Calculated properties

compound, symmetry, system, functional, R at 589 nm [%], refractive index at 589 nm, extinction coefficient at 589 nm, refractive index at 193 nm, extinction coefficient at 193 nm
Ru2NiAl3, "P4/mmm, No. 123", -, SCAN, 42.32, 2.187, 2.238, 2.236, 1.585
Nb4GaC2P, "P-6m2, No. 187", at 4.5 GPa, optPBE-vdW, 51.87, 3.873, 2.905, 2.117, 2.636